Simulation summary

r2SCAN run on In3Zr (I4/mmm) finished: cell volume (8 atoms) = 179.2 Å³
optB88-vdW run on antiperovskite Ca3SnO (Pm-3m) finished: cell volume V = 111.0 Å³, number of atoms in the cell = 5
MACE-MPA-0 (machine-learned potential) run on LiSmS2 (R-3m) finished: unit cell volume (hexagonal axes) = 258.4 Å³, number of formula units Z = 3
r2SCAN run on K2PbGeBr6 (R3) finished: unit cell volume (hexagonal axes) = 1088 Å³, number of formula units Z = 3
MACE-MPA-0+D3(BJ) (machine-learned potential) run on TeBiCl (P3m1) finished: cell volume V = 98.75 Å³, number of atoms in the cell = 3
PET-OMat-S (machine-learned potential) run on Cd2PCl (R3m) finished: volume of the unit cell (hexagonal axes, 12 atoms) = 353.9 Å³
r2SCAN run on Al6P5Sb (P3m1) finished: volume of the conventional unit cell = 262.5 Å³, number of atoms in the cell = 12, volume per atom = 21.87 Å³
r2SCAN run on Ga3B2NP4 (R3m) finished: cell volume (hexagonal axes) = 446.6 Å³, number of formula units Z = 3
PBE run on GaCd4Ni5 (P4/m) finished: cell volume = 148.1 Å³, number of atoms in the cell = 10
r2SCAN run on VLiRb2S4 (Fddd) finished: unit-cell volume = 1804 Å³, number of formula units Z = 8, volume per atom = 28.19 Å³
r2SCAN run on RhCaGe3 (Cmmm) finished: unit cell volume (20 atoms) = 398.8 Å³
r2SCAN run on ThMnF6 (Cmmm) finished: unit cell volume = 384.3 Å³, number of atoms in the cell = 32
r2SCAN run on MgLi2GeO4 (P2/c) finished: conventional cell volume (16 atoms) = 136.8 Å³, volume per atom = 8.550 Å³
PET-OMat-S (machine-learned potential) run on MoZnN2 (P63mc) finished: conventional cell volume = 85.63 Å³, number of atoms in the cell = 8
PBEsol run on RePtS2Te2 (Imm2) finished: volume of the conventional unit cell (24 atoms) = 554.0 Å³
PET-OMat-S (machine-learned potential) run on NaCoC4O4 (I-4m2) finished: volume of the conventional unit cell = 317.1 Å³, number of atoms in the cell = 20